DFT results

Cs2PaMo3O12 (R-3m) was studied in r2SCAN, where its molecular-field ordering temperature equals 158 K and its paramagnetic Curie temperature θ_p equals 158 K.

Within r2SCAN, Mg4 O5 V1 (I4/m) is found to have a molecular-field ordering temperature of 192 K, a paramagnetic Curie temperature θ_p of -209 K, a magnon bandwidth W of 35 meV and a maximum magnon velocity v_max of 22 km/s.

Cr5 Ga1 S8 (Cm) was studied in r2SCAN, where its molecular-field ordering temperature equals 182 K and its magnon bandwidth W equals 51 meV.

La2Co2Zn2C (C2/m) was studied in r2SCAN (remark: The state that began with all its spins parallel has lost its moments, and lies 21 meV per spin above this order in r2SCAN, which is far less than parallel spins do in the model. So its spins don't follow the model, and none of these values can be relied on), where its molecular-field ordering temperature equals 340 K, its magnon bandwidth W equals 252 meV and its maximum magnon velocity v_max equals 95 km/s.